DFT results

r2SCAN+rVV10 predicts that FrAs$_4$O$_6$At [P6/mmm] has a cell volume V of 243.1 Å³ and a number of atoms in the cell of 12.
r2SCAN gives Cu6InO8 [Fm-3m] a unit cell volume (60 atoms) of 764.4 Å³.
r2SCAN predicts that Ti5Pt3 [Im-3m] has a unit cell volume (16 atoms) of 250.0 Å³.
r2SCAN+rVV10 gives K$_4$Y$_3$MnS$_8$ (potassium yttrium manganese sulfide) [R$\bar{3}$m] a unit cell volume (hexagonal axes) of 1175 Å³ and a number of atoms in the cell of 48.